| Formula | Space group | Case | Functional | γ [mJ/(mol K²)] |
|---|---|---|---|---|
| HfFeGa5 | P4/mmm | - | PBEsol+DMFT | 7.483 |
| WMoN | P4/nmm | - | PBEsol+DMFT | 2.979 |
| Ta2FeCu | P4/mmm | - | PBEsol+DMFT | 19.836 |
| CrAl12 | - | (001)-cut slab, thickness ≈ 8 Å, Ga substituted for the outermost Al | PBEsol+DMFT | 20.10 |
| TiV4W | F-43m | - | PBEsol+DMFT | 35.664 |
| Zr2NbN3 | P-3m1 | - | PBEsol+DMFT | 5.436 |
| CoNi2 | Cmcm | - | PBEsol+DMFT | 60.60 |
| RuGaGe | F-43m | - | PBEsol+DMFT | 4.236 |